With MACE-MPA-0 (machine-learned potential), we obtain for La5YO9 (space group P3m1) a conventional cell volume (15 atoms) of 241.3 Å³.

With MACE-MPA-0 (machine-learned potential), we obtain for W2IrAg (space group Pmm2) a conventional cell volume (Z = 1) of 62.37 Å³.

With r2SCAN, we obtain for V2CrPd8 (space group C2/m) a conventional cell volume (Z = 2) of 322.3 Å³.

Calculations on SbNO (space group Cc) with rVV10 yield a conventional cell volume (Z = 4) of 238.9 Å³.

Calculations on Zn2GeON2 (space group Cmc21) with r2SCAN yield a conventional cell volume (24 atoms) of 275.0 Å³.

With r²SCAN0, we obtain for monoclinic CuF2 (space group P21/c) a conventional cell volume of 67.56 Å³ and a number of atoms in the cell of 6.

Calculations on ordered Ge0.25Si0.75 (space group Fmm2) with PBEsol yield a conventional cell volume (16 atoms) of 351.2 Å³.

Calculations on LiNbO3 (space group P-1) with PET-MAD-S 1.6 (machine-learned potential) yield a conventional cell volume of 122.2 Å³ and a number of atoms in the cell of 10.

With LAK, we obtain for Y2C electride (space group R-3m) a conventional cell volume (hexagonal axes) of 213.2 Å³, a number of formula units Z of 3 and a volume per atom of 23.69 Å³.

Calculations on KLuS2 (space group R-3m) with PET-OMAD-S (machine-learned potential) yield a conventional cell volume (hexagonal axes, 12 atoms) of 288.8 Å³.

Calculations on C15 YbAl2 with MS2 yield a conventional cell volume (Z = 8) of 472.3 Å³.

With r²SCAN+D3(BJ), we obtain for NiSe2 (space group P-3m1) a conventional cell volume (Z = 1) of 53.64 Å³.

Calculations on WTa3S8 (space group P-6m2) with rev-vdW-DF2 yield a conventional cell volume of 228.8 Å³, a number of formula units Z of 1 and a volume per atom of 19.07 Å³.

Calculations on PrIr4Hg2B2 (space group P-31m) with r2SCAN yield a conventional cell volume (Z = 3) of 447.4 Å³.

With PET-MAD-S 1.6 (machine-learned potential), we obtain for ThMoB4 (space group Cmmm) a conventional cell volume (24 atoms) of 268.7 Å³ and a volume per atom of 11.20 Å³.

With r2SCAN, we obtain for PbFeO(BO3) (space group Pnma) a conventional cell volume (Z = 4) of 369.0 Å³ and a volume per atom of 13.18 Å³.

With PBEsol, we obtain for Sr2CaCd2 (space group I4/mmm) a conventional cell volume (Z = 2) of 334.4 Å³.

Calculations on SnGaSiN3 (space group Cc) with LDA yield a conventional cell volume (24 atoms) of 303.3 Å³.

Calculations on ordered Hg0.25Zn0.75Se (space group P-43m) with LDA yield a conventional cell volume of 186.2 Å³ and a number of atoms in the cell of 8.

With r2SCAN, we obtain for SnTeF6 (space group Fdd2) a conventional cell volume of 2040 Å³, a number of formula units Z of 16 and a volume per atom of 15.94 Å³.

Calculations on HfZr2Se6 (space group C2/m) with PBE+D3(BJ) yield a conventional cell volume (18 atoms) of 437.9 Å³.

With PBE, we obtain for V9Ru2Ni2Ge (space group I4/mcm) a conventional cell volume of 747.0 Å³ and a number of atoms in the cell of 56.

Calculations on Cu2PbO2 (space group C2/c) with PBEsol yield a conventional cell volume (20 atoms) of 291.9 Å³ and a volume per atom of 14.59 Å³.

Calculations on Cs2Li2SnSe4 (space group Ibam) with PBE yield a conventional cell volume of 1145 Å³, a number of formula units Z of 4 and a volume per atom of 31.80 Å³.